Crystal, Space group, Functional, Result
Fe5Co6Si, Immm, DFT (r2SCAN), E above hull 13 meV atom⁻¹; energy of cohesion 4.97 eV per atom; density of states at the Fermi level 0.29 per eV per atom; bare linear specific-heat coefficient γ_b 8.2 mJ/(mol K²); crystallographic density D_x 8.09 g/cm^3
Pa2Ru3Si, R-3m, DFT (r2SCAN), E above hull 0.0 meV atom⁻¹; energy of cohesion 6.77 eV per atom; density of states at the Fermi level 1.04 per eV per atom; bare linear specific-heat coefficient γ_b 14.64 mJ/(mol K²); crystallographic density D_x 12.88 g/cm^3; formation energy with SOC -0.741 eV per atom
monoclinic Ag2Au3Zn7, "P2/m, #10", DFT (r2SCAN), E above hull 90 meV atom⁻¹; energy of cohesion 2.27 eV per atom; density of states at the Fermi level 0.22 per eV per atom; bare linear specific-heat coefficient γ_b 6.1 mJ/(mol K²); crystallographic density D_x 10.85 g/cm^3; formation energy with SOC -0.084 eV per atom
monoclinic Sc5Ru2, "C2/c, #15", DFT (r2SCAN), E above hull 39 meV atom⁻¹; energy of cohesion 5.08 eV per atom; density of states at the Fermi level 0.83 per eV per atom; bare linear specific-heat coefficient γ_b 13.65 mJ/(mol K²); crystallographic density D_x 4.86 g/cm^3